First-principles data

Nb2S (niobium sulfide) (space group P4/mmm); rev-vdW-DF2; E_form -0.69 eV atom⁻¹
CsCl-type OsSi; r2SCAN meta-GGA; E_form -0.35 eV atom⁻¹ [experiment: OsSi (P213): formation enthalpy = -65.2 kJ/mol, or -0.338 eV/atom (298 K)]
As3 Ca1 Co1 Fe1 Ti1 W1 (space group P3m1); r2SCAN meta-GGA; E_form -0.63 eV atom⁻¹
C3H3IN2O3 (space group P2_1/m); DFT-LDA (remark: doubtful: it includes the strain energy of another functional's geometry); E_form -0.26 eV atom⁻¹
YNi4Sn (space group F-43m); r2SCAN meta-GGA; E_form -0.33 eV atom⁻¹
CsCuHgS2 (space group P2/c); r²SCAN+rVV10; E_form -0.65 eV atom⁻¹
tetragonal CuCr2O4 (space group I4_1/amd); r²SCAN+U; E_form -1.92 eV atom⁻¹ [experiment: formation enthalpy = -1293.3 kJ/mol, or -1.9149 eV/atom (tetragonal, 298 K)]
Cd5Se4S (space group I-4); r2SCAN meta-GGA; E_form -0.77 eV atom⁻¹
Ni12Ga3Sn intermetallic (space group P4/mmm); r2SCAN meta-GGA; E_form -0.23 eV atom⁻¹
Ba2MnTiS6 (barium manganese titanium sulfide) (space group R-3m); r2SCAN meta-GGA; E_form -1.67 eV atom⁻¹
Hf5Ti2N3 (hafnium titanium nitride) (space group R-3m); PET-OMat-S (machine-learned potential); E_form -1.09 eV atom⁻¹
RbAg2Cd2Cl7 (rubidium silver cadmium chloride) (space group I4/mmm); r²SCAN+rVV10; E_form -1.31 eV atom⁻¹
BaPbBr (barium lead bromide) (space group R-3m); AM05 (remark: doubtful: it includes the strain energy of another functional's geometry); E_form -1.32 eV atom⁻¹
Fr2LiAs (francium lithium arsenide) (space group Cmcm); r²SCAN+rVV10; E_form -0.54 eV atom⁻¹
Y4IrSe3 (yttrium iridium selenide) (space group Cmmm); r2SCAN meta-GGA; E_form -1.76 eV atom⁻¹
dolomite CaMg(CO3)2; vdW-DF-cx; E_form -2.26 eV atom⁻¹ [experiment: formation enthalpy = -2324.5 kJ/mol (dolomite, 298 K)]
HfNb2S3 (hafnium niobium sulfide) (space group P-62m); r2SCAN meta-GGA; E_form -1.27 eV atom⁻¹
C2 Hg1 O6 Sr1 (space group R-3); DFT (PBEsol); E_form -1.67 eV atom⁻¹
CsTi6SnBi3 (space group C2/m), no spin; r²SCAN+rVV10; E_form -0.37 eV atom⁻¹
Ge1 Si15 (space group P1); r2SCAN meta-GGA; E_form 0.00 eV atom⁻¹
Ce3 S1 Se2 Te3 Tl3 (space group Cm); PET-OMat-S (machine-learned potential); E_form -1.20 eV atom⁻¹
Ti8Cu3Zn (space group P4/mmm); r2SCAN meta-GGA; E_form -0.13 eV atom⁻¹
NaBaPt2Pb4 intermetallic (space group Amm2); r2SCAN meta-GGA; E_form -0.51 eV atom⁻¹
F2 O1 Se1 Tb2 (space group P6_3/m); r2SCAN meta-GGA; E_form -3.76 eV atom⁻¹